According to r2SCAN+rVV10, C₁₄H₁₅N₃S (space group No. 2) has an energy above hull of 185 meV/atom, a cohesive energy of 4.89 eV/atom and a density of 1.36 g/cm³.
According to r2SCAN + spin-orbit coupling, p-type carriers in NaAu(SO₄)₂ (space group No. 14) (remark: The holes are so heavy that they may hop rather than move in bands, which the calculation assumes) has a highest power factor over relaxation time (300 K) of 6.9 ×10¹⁰ W/(m K² s), a highest power factor over relaxation time (600 K) of 7.6 ×10¹⁰ W/(m K² s) and a highest power factor over relaxation time (900 K) of 8.0 ×10¹⁰ W/(m K² s).
At the DFT (r2SCAN) level, LaNiSn (space group No. 62) shows an elastic constant (C11) of 121 GPa, an elastic constant (C12) of 46.3 GPa, an elastic constant (C13) of 59.9 GPa, an elastic constant (C22) of 123 GPa, an elastic constant (C23) of 50.0 GPa and an elastic constant (C33) of 83.0 GPa.
At the HSE06 + spin-orbit coupling level, CB electrons in ZrRu₃C (space group No. 221) shows a highest power factor over relaxation time (300 K) of 0.0088 ×10¹⁰ W/(m K² s), a highest power factor over relaxation time (600 K) of 0.018 ×10¹⁰ W/(m K² s) and a highest power factor over relaxation time (900 K) of 0.013 ×10¹⁰ W/(m K² s).
At the GAM level, MnNi3S4 (space group P-43m) shows a bulk modulus of 63 GPa.
According to hybrid DFT (HSE06), BaSrCdAs2 (space group Cmc21) has a theoretical band gap of 1.20 eV.
At the DFT (PBEsol) level, the (100) surface of FeCoGa (space group I4mm) (5.7 Å film) shows a surface energy of 2.13 J/m².
At the DFT (r2SCAN) level, Zn₄O(AsO₄)₂ (space group No. 14) shows an electrons per atom (filled shells, Zn 3d) of 9.9, a band centre from the valence band top (filled shells, Zn 3d) of -4.30 eV, an electrons per atom (filled shells, As 4s) of 0.5, a band centre from the valence band top (filled shells, As 4s) of -9.23 eV, an electrons per atom (filled shells, As 4p) of 1.2 and a band centre from the valence band top (filled shells, As 4p) of -5.36 eV.
According to r2SCAN+rVV10, against HSE06's band edges, a N-for-O substitution (N_O) in lead titanium oxide (space group No. 148) has a defect's donor level, below the conduction-band bottom of 2.50 eV, a defect's acceptor level, above the valence-band top of 0.55 eV, a defect's deepest level, from the nearer band edge of 0.55 eV, a peak energy of the acceptor's emission of 1.64 eV and a defect's classical barrier to capture of 0.76 eV.
According to DFT (r2SCAN), the (110) surface of YScCu₂ (space group No. 225) has a work function of 3.31 eV.
At the r2SCAN+rVV10 with HSE06 band edges level, O on P's site in Sr3AlP3 (space group Cmce) (site 8f at 0 0.21 0.4, in the growth that favours it most) (remark: further charges may be stable) shows a formation energy with Fermi level at valence band top (charge +1) of -0.24 eV and a formation energy with Fermi level at valence band top (charge -1) of 3.22 eV.
According to DFT (r2SCAN), Ti₅Co₄Au (space group No. 123) has a mean interband ε2 from 800 to 2500 nm of 29.